Calculated properties

With r²SCAN with the coupling to phonons, we obtain for trigonal ScHf2N3 (scandium hafnium nitride) (P-3m1) a γ (r2SCAN) of 5.52 mJ/(mol K²).